Calculated properties

With r²SCAN+U, we obtain for cubic CeCu3Ru4O12 in Im-3 a conventional cell volume (40 atoms) of 414.8 Å³ and a volume per atom of 10.37 Å³.

Calculations on the tungsten phosphide WP$_{4}$ in C2/m, monoclinic with vdW-DF3-opt1 yield a volume of the conventional unit cell (Z = 2) of 164.0 Å³ and a volume per atom of 16.40 Å³.

With HSE06, we obtain for Be$_{2}$Si$_{3}$CN$_{4}$ in C2, monoclinic a unit cell volume of 696.8 Å³ and a number of atoms in the cell of 80.

With r²SCAN, we obtain for Y$_{6}$Mg$_{3}$O$_{2}$N$_{2}$H$_{2}$Se$_{6}$ in P-1, triclinic a unit cell volume (Z = 1) of 388.5 Å³.

Calculations on intermetallic MnAl$_{5}$ in P-62m, hexagonal with r²SCAN yield a unit cell volume (Z = 1) of 89.28 Å³.

Calculations on La12Ni6Sb in Im-3 with r²SCAN yield a cell volume (38 atoms) of 1075 Å³ and a volume per atom of 28.29 Å³.

With r²SCAN, we obtain for the hafnium tantalum niobium carbide HfTaNbC$_{3}$ in P4mm, tetragonal a volume of the unit cell (Z = 2) of 139.0 Å³.

With r²SCAN+SOC, we obtain for PtPdIn in C2/m a unit cell volume (12 atoms) of 198.9 Å³.

Calculations on Ni6Rh7 in R-3m with r²SCAN yield a unit cell volume (hexagonal axes, 39 atoms) of 537.8 Å³.

With r²SCAN+rVV10, we obtain for the cesium copper zirconium sulfide CsCuZrS$_{3}$ in Cmcm, orthorhombic a unit cell volume (Z = 4) of 565.7 Å³.

With PBEsol, we obtain for Mg$_{2}$Zn$_{3}$S$_{2}$Te$_{3}$ in R3m, rhombohedral a cell volume (hexagonal axes) of 779.8 Å³ and a number of formula units Z of 3.

Calculations on CaC2-type BaC$_{2}$ with PBE yield a volume of the unit cell (Z = 2) of 139.9 Å³ and a volume per atom of 23.32 Å³.